| compound | space group | method | result |
|---|---|---|---|
| In4Pt5U2 | P-3m1 | r2SCAN | unit cell volume (Z = 1) 234.2 Å³ |
| Ni3Zr3C | Fd-3m | r2SCAN | unit-cell volume 1627 Å³; number of formula units Z 16 |
| Hf2RbP3 | P-3m1 | r2SCAN | cell volume V 136.1 Å³; number of atoms in the cell 6; volume per atom 22.68 Å³ |
| MgLi2Cl4 | Fd-3m | r2SCAN+rVV10 | conventional cell volume (Z = 8) 1126 Å³ |